Simulation summary

r²SCAN+rVV10 shifted to the HSE06 gap predicts that Ga₂TeSe₂ (space group Cc) has a refractive index at long wavelengths of 2.77, an electronic permittivity of 7.67, a refractive index at 589 nm of 3.13, a birefringence at long wavelengths of 0.073, a birefringence at 589 nm of 0.157 and an onset of direct absorption at 1 per μm of 2.04 eV.

DFT (r2SCAN) predicts that Ti₈NiZn₃ (space group P4/mmm) has a nearest neighbours (Ti–Ni) of 2.62 Å and a nearest neighbours (Ti–Zn) of 2.75 Å.

r²SCAN with HSE06 band edges predicts that Li on Ca's site in Sr2CaWO6 (space group P21/c) has an emission width at 300 K (electron capture at charge 0) of 0.71 eV.

DFT (r2SCAN) gives Ag₂NiMn₂S₆ (space group C2/m) a volume of 19.8 Å³/atom.

DFT (LDA) predicts that Mg₃ZnO₄ (space group Pmmm) has a computed smallest direct gap of 3.769 eV.

DFT-PBEsol gives Hf3BC3 (space group P4/mmm) a density of 11.86 g/cm³, a mean distance to the nearest neighbour of 1.921 Å, a lattice constant a of 3.263 Å, a lattice constant c of 7.660 Å and a mean distance from the Hf site to its first shell of neighbours of 2.295 Å.

DFT-PBEsol gives the Mo₆IrSi(201) surface (space group Pm3̄) a work function of 4.63 eV.

DFT (r2SCAN) gives SrMnCuAs₂ (space group I4̄m2) a mean Bader charge (Sr) of 1.46 e, a mean Bader charge (Mn) of 0.83 e, a mean Bader charge (Cu) of 0.09 e and a mean Bader charge (As) of -1.19 e.

hybrid DFT (HSE06) predicts that a neutral Nᵢ center in TaW₂ (space group I4/mmm) (cell size N_atoms = 27) has a density of states within about 0.4 eV of the Fermi level of 0.269 states/eV per atom.

SevenNet-l3i5+D3(BJ) (machine-learned potential) predicts that TlTaO₄ (space group P2/c) (remark: without LO-TO splitting) has a highest zone-center phonon frequency of 782 cm-1.

DFT (r2SCAN) predicts that Sc7In3N2 (space group Cmmm) has a mean on site force constant (Sc) of 136 N/m, a mean on site force constant (In) of 93 N/m and a mean on site force constant (N) of 167 N/m.

r²SCAN+rVV10 with HSE06 band edges gives a Ge_Sb center in Ga₄GeSb₂Te (space group I4̄2m) a transition level above valence band (0/-1) of 0.01 eV and a transition level below conduction band (0/-1) of 0.90 eV.

r²SCAN+rVV10 predicts that CsSm₂Ag₃Te₅ (space group Cmcm) has a mean on site force constant (Cs) of 31 N/m, a mean on site force constant (Ag) of 44 N/m, a mean on site force constant (Sm) of 85 N/m and a mean on site force constant (Te) of 89 N/m.

DFT (r2SCAN) predicts that CsKIrF₆ (space group P312) has an energy above hull of 53 meV/atom, a cohesive energy of 3.93 eV/atom, a density of 3.94 g/cm³ and a formation energy with spin-orbit coupling of -2.412 eV/atom.

r²SCAN with the coupling to phonons gives MoB4 (space group R-3m) (spin-orbit: if heavy) a Sommerfeld coefficient γ in r2SCAN, with any correction for spin-orbit coupling of 2.48 mJ/(mol K²).

DFT (r2SCAN) predicts that CoGaAl₂O₆ (space group R3) has a volume of 8.8 Å³/atom.